DFT results

compound; space group; case; theory; remark; result
rock-salt ScN; -; Li interstitial; r2SCAN with HSE06 band edges; -; "transition level above valence band (+1/0) 0.92 eV; transition level below conduction band (+1/0) 0.00 eV"
RhCu3; Pmmm; -; DFT (PBEsol); -; "lowest optical phonon at the zone centre (negative if imaginary) 116.9 cm⁻¹; electron-phonon coupling constant λ 0.326; electrons' mean free path at 300 K 7.954 nm"
CuHg₂InS₄; Pmn2₁; Mg incorporated on the In sublattice; r2SCAN with HSE06 band edges; -; "transition level above valence band (0/-1) 0.03 eV; transition level below conduction band (0/-1) 0.69 eV"
Ga₄NAs₃; Amm2; -; DFT (r2SCAN); without LO-TO splitting; top optical phonon 485 cm⁻¹
FePoBr₆; P-1; -; r2SCAN+U+rVV10 shifted to the HSE06 gap; -; "onset of direct absorption at 1 per μm 2.97 eV; theoretical onset above band gap 0.21 eV; onset of direct absorption at 10 per μm 3.23 eV; direct absorption at 589 nm 0.00 per μm; efficiency of an ideal solar cell 0.5 μm thick by direct absorption 4.6 %"
Mg₃Zr₂; R-3m; -; DFT (r2SCAN); -; "field gradient Vzz (Zr) 6.20 ×10²¹ V/m²; field gradient's asymmetry (Zr) 0.00; quadrupole coupling size (Zr) 26.4 MHz; highest NQR line (Zr) 7.91 MHz"
CaFeGe₂O₆; C2/c; -; r2SCAN+U; -; "field gradient Vzz (Ca) -2.67 ×10²¹ V/m²; field gradient's asymmetry (Ca) 0.94; quadrupole coupling size (Ca) 2.64 MHz; highest NQR line (Ca) 0.511 MHz; field gradient Vzz (Fe) 19.9 ×10²¹ V/m²; field gradient's asymmetry (Fe) 0.16"
Cd2TeSe; P-4m2; Cd vacancy, in the growth that favours it most; r2SCAN+rVV10 with HSE06 band edges; further charges may be stable; formation energy with Fermi level at valence band top (charge -2) 3.05 eV
Al₃GaSb₂Bi₂; Fmm2; -1% uniaxial strain parallel to [010]; CAM-B3LYP+SOC; -; lowest optical phonon at the zone centre (negative if imaginary) 65.62 cm⁻¹
Ag₄Au₃Sn₂; C2/m; -; DFT (r2SCAN); -; theoretical band gap with spin-orbit coupling 0.00 eV
Rb₆Cl₂I₃Br; C2; -; rev-vdW-DF2; doubtful: it includes the strain energy of another functional's geometry; energy of formation -1.90 eV per atom
ulexite (NaCaB₅O₆(OH)₆·5H₂O); -; -; revTPSS; -; "isotropic shear modulus 16.2 GPa; isotropic Young's modulus 41.2 GPa; isotropic Poisson's ratio 0.276; elastic constant C11 69.1 GPa; elastic constant C12 13.6 GPa; elastic constant C13 14.9 GPa"
Bi₂TeSe₅; P-3; -; r2SCAN+rVV10; -; volume 29.1 Å³ per atom
NiAgCu2In2; P3m1; -; rMS-RPBEl; -; energy of formation 0.00 eV per atom
Gd₂Pt; Pnma; -; DFT (r2SCAN); -; bulk modulus 70 GPa
rock-salt SnTe; Fm-3m; -; r2SCAN+rVV10; -; nearest neighbours (Sn–Te) 3.16 Å